Calculations on Cs₆H₂BrF₃ in C2/m, No. 12 with r²SCAN+rVV10 yield a H-site V_zz of 0.021 ×10²¹ V/m², a H quadrupolar asymmetry parameter η_Q of 0.56, a magnitude of e²qQ/h at the H site of 0.0015 MHz, a max. NQR freq. (H) of 0.0013 MHz, a Br-site V_zz of -1.07 ×10²¹ V/m² and a Br quadrupolar asymmetry parameter η_Q of 0.67.
Calculations on K2RhBr2Cl4 in I4/mmm with r²SCAN+rVV10 yield a K-site V_zz of -0.09 ×10²¹ V/m², a K quadrupolar asymmetry parameter η_Q of 0.04, a magnitude of e²qQ/h at the K site of 0.126 MHz, a max. NQR freq. (K) of 0.063 MHz, a Rh-site V_zz of 9.14 ×10²¹ V/m² and a Rh quadrupolar asymmetry parameter η_Q of 0.02.
Calculations on TiMnP in Pnma, No. 62 with r2SCAN yield a Ti-site V_zz of -1.40 ×10²¹ V/m², a Ti quadrupolar asymmetry parameter η_Q of 0.21, a magnitude of e²qQ/h at the Ti site of 8.38 MHz, a max. NQR freq. (Ti) of 1.79 MHz, a Mn-site V_zz of -1.76 ×10²¹ V/m² and a Mn quadrupolar asymmetry parameter η_Q of 0.70.
Calculations on Cs2CdBr3Cl in Immm with r²SCAN+rVV10 yield a Cs-site V_zz of -0.40 ×10²¹ V/m², a Cs quadrupolar asymmetry parameter η_Q of 0.86, a magnitude of e²qQ/h at the Cs site of 0.033 MHz, a max. NQR freq. (Cs) of 0.007 MHz, a Cd-site V_zz of -3.41 ×10²¹ V/m² and a Cd quadrupolar asymmetry parameter η_Q of 0.10.
Calculations on KNaNbOF₅ in P4/nmm, No. 129 with r2SCAN yield a K-site V_zz of 0.44 ×10²¹ V/m², a K quadrupolar asymmetry parameter η_Q of 0.00, a magnitude of e²qQ/h at the K site of 0.646 MHz, a max. NQR freq. (K) of 0.323 MHz, a Na-site V_zz of -0.67 ×10²¹ V/m² and a Na quadrupolar asymmetry parameter η_Q of 0.00.
Calculations on CaSnS₃ in R3̄, No. 148 with r2SCAN yield a S-site V_zz of -10.5 ×10²¹ V/m², a S quadrupolar asymmetry parameter η_Q of 0.71, a magnitude of e²qQ/h at the S site of 17.5 MHz and a max. NQR freq. (S) of 9.48 MHz.
Calculations on Gd₃YO₆ in Cmc2₁, No. 36 with r2SCAN yield an Y-site V_zz of 17.0 ×10²¹ V/m² and an Y quadrupolar asymmetry parameter η_Q of 0.92.
With r2SCAN, we obtain for TaNbB₄ in Immm, No. 71 a Ta-site V_zz of 9.99 ×10²¹ V/m², a Ta quadrupolar asymmetry parameter η_Q of 0.02, a magnitude of e²qQ/h at the Ta site of 766 MHz, a max. NQR freq. (Ta) of 164 MHz, a Nb-site V_zz of 4.45 ×10²¹ V/m² and a Nb quadrupolar asymmetry parameter η_Q of 0.04.
With r²SCAN+rVV10, we obtain for C₁₂H₁₄N₄O₂ in P2₁/c, No. 14 an O-site V_zz of -17.1 ×10²¹ V/m², an O quadrupolar asymmetry parameter η_Q of 0.24, a magnitude of e²qQ/h at the O site of 10.6 MHz and a max. NQR freq. (O) of 3.14 MHz.
With r2SCAN, we obtain for La₂AgIrO₆ in R3̄, No. 148 an O-site V_zz of 7.91 ×10²¹ V/m², an O quadrupolar asymmetry parameter η_Q of 0.32, a magnitude of e²qQ/h at the O site of 4.90 MHz and a max. NQR freq. (O) of 1.44 MHz.
With r2SCAN, we obtain for VRh₄Pt in Cmmm, No. 65 a V-site V_zz of 1.15 ×10²¹ V/m², a V quadrupolar asymmetry parameter η_Q of 0.34, a magnitude of e²qQ/h at the V site of 1.44 MHz and a max. NQR freq. (V) of 0.305 MHz.
With r2SCAN, we obtain for CuCl-IV a Cu-site V_zz of 5.06 ×10²¹ V/m², a Cu quadrupolar asymmetry parameter η_Q of 0.00, a magnitude of e²qQ/h at the Cu site of 26.9 MHz, a max. NQR freq. (Cu) of 13.4 MHz, a Cl-site V_zz of -7.28 ×10²¹ V/m² and a Cl quadrupolar asymmetry parameter η_Q of 0.00.
Calculations on Y₂PdAg₃ in Pmm2, No. 25 with r2SCAN yield a Pd-site V_zz of 6.93 ×10²¹ V/m², a Pd quadrupolar asymmetry parameter η_Q of 0.65, a magnitude of e²qQ/h at the Pd site of 111 MHz and a max. NQR freq. (Pd) of 31.0 MHz.
With r2SCAN, we obtain for CuPd₂S₄ in Fd3̄m, No. 227 a Cu-site V_zz of 0.00 ×10²¹ V/m², a S-site V_zz of -0.12 ×10²¹ V/m², a S quadrupolar asymmetry parameter η_Q of 0.00, a magnitude of e²qQ/h at the S site of 0.200 MHz and a max. NQR freq. (S) of 0.100 MHz.
Calculations on In₄SnS₇ in Pmn2₁, No. 31 with r²SCAN+rVV10 yield a Sn-site V_zz of -13.8 ×10²¹ V/m² and a Sn quadrupolar asymmetry parameter η_Q of 0.20.
Calculations on Ta₂Rh₂InSb in I4̄2d, No. 122 with r2SCAN yield an In-site V_zz of -1.02 ×10²¹ V/m², an In quadrupolar asymmetry parameter η_Q of 0.00, a magnitude of e²qQ/h at the In site of 19.0 MHz, a max. NQR freq. (In) of 3.17 MHz, a Sb-site V_zz of 1.28 ×10²¹ V/m² and a Sb quadrupolar asymmetry parameter η_Q of 0.00.
Calculations on In₂TeSe₂ in I4₁md, No. 109 with r²SCAN+rVV10 yield a Se-site V_zz of -6.99 ×10²¹ V/m² and a Se quadrupolar asymmetry parameter η_Q of 0.40.
Calculations on CdZnMnTe₃ in Imm2, No. 44 with r²SCAN+rVV10 yield a Mn-site V_zz of -0.27 ×10²¹ V/m², a Mn quadrupolar asymmetry parameter η_Q of 0.77, a magnitude of e²qQ/h at the Mn site of 2.12 MHz and a max. NQR freq. (Mn) of 0.583 MHz.
With r2SCAN, we obtain for RhSb2 in Pnnm a Rh-site V_zz of 6.01 ×10²¹ V/m², a Rh quadrupolar asymmetry parameter η_Q of 0.64, a Sb-site V_zz of -19.0 ×10²¹ V/m², a Sb quadrupolar asymmetry parameter η_Q of 0.52, a magnitude of e²qQ/h at the Sb site of 250 MHz and a max. NQR freq. (Sb) of 71.5 MHz.
With r2SCAN, we obtain for Sc₅Co₂Ga in I4/mcm, No. 140 a Co-site V_zz of -5.65 ×10²¹ V/m², a Co quadrupolar asymmetry parameter η_Q of 0.17, a magnitude of e²qQ/h at the Co site of 57.4 MHz, a max. NQR freq. (Co) of 12.3 MHz, a Ga-site V_zz of 0.39 ×10²¹ V/m² and a Ga quadrupolar asymmetry parameter η_Q of 0.65.
With r²SCAN+rVV10, we obtain for YbSbI6 in C2 a Sb-site V_zz of -1.20 ×10²¹ V/m², a Sb quadrupolar asymmetry parameter η_Q of 0.36, a magnitude of e²qQ/h at the Sb site of 15.7 MHz and a max. NQR freq. (Sb) of 4.60 MHz.
Calculations on Y₆Rh₂N in P2₁/c, No. 14 with r2SCAN yield a Rh-site V_zz of 9.31 ×10²¹ V/m², a Rh quadrupolar asymmetry parameter η_Q of 0.25, a N-site V_zz of 0.88 ×10²¹ V/m², a N quadrupolar asymmetry parameter η_Q of 0.85, a magnitude of e²qQ/h at the N site of 0.435 MHz and a max. NQR freq. (N) of 0.418 MHz.
With r2SCAN, we obtain for FePd₁₂Ga₃ in P4/mmm, No. 123 a Fe-site V_zz of -0.13 ×10²¹ V/m² and a Fe quadrupolar asymmetry parameter η_Q of 0.00.
Calculations on ErTiGe in P4/nmm, No. 129 with r2SCAN yield a Ti-site V_zz of -0.37 ×10²¹ V/m², a Ti quadrupolar asymmetry parameter η_Q of 0.00, a magnitude of e²qQ/h at the Ti site of 2.23 MHz, a max. NQR freq. (Ti) of 0.478 MHz, a Ge-site V_zz of 1.34 ×10²¹ V/m² and a Ge quadrupolar asymmetry parameter η_Q of 0.00.